With DFT (r2SCAN), we obtain for Ba3Hf2O7 (barium hafnium oxide) (I4/mmm, No. 139) an E_form of -3.52 eV per atom.
With r2SCAN+U, we obtain for MgNiO2 (P4/mmm) (at 600 K) a phonon frequency below which 50% of the heat is carried of 96 cm-1 and a phonon frequency below which 90% of the heat is carried of 333 cm-1.
Calculations on rhodium(001) bonded to fluorite-structured lead fluoride (110) with r2SCAN+rVV10 (remark: this method failed a lab check: a work of adhesion's change between two substrates) yield a work of separation of 0.860 J/m², an effective work of adhesion min(W_sep, 2γ_metal) of 0.856 J/m² and a Young's contact angle of 136 degrees.
With r2SCAN with HSE06 band edges, we obtain for Ni on Cd's site in Cd3BeS4 (P-43m) an unpaired-spin count for q = +1 of 3, an unpaired-spin count for q = 0 of 2 and an unpaired-spin count for q = -1 of 1.
With HSE06+D3, we obtain for C12H18Cd2Cl4N6Te2 (P-1) a calculated bandgap energy of 2.82 eV.
With r2SCAN+U, we obtain for NaPb2MnF11 (sodium lead manganese fluoride) (C2/m, No. 12) an energy above hull (E_hull) of 82 meV per atom, a mass density of 5.09 g/cm^3 and a formation energy with SOC of -2.396 eV per atom.
With DFT (r2SCAN), we obtain for La2MgZnS5 (lanthanum magnesium zinc sulfide) (Cmc21, No. 36) an energy above hull (E_hull) of 15 meV per atom, an E_coh of 4.84 eV per atom and a mass density of 4.53 g/cm^3.
Calculations on intermetallic LuNi (Pm-3m, No. 221) with DFT (PBEsol) yield a near-Fermi-level density of states (DOS, window half-width ≈ 0.2 eV) of 0.615 states/eV per atom, a Fermi-surface average of vF of 6.696 10⁵ m/s, an orientationally averaged unscreened plasma frequency of 6.502 eV and an orientationally averaged ρλ figure of merit of 7.719 10⁻¹⁶ Ω m².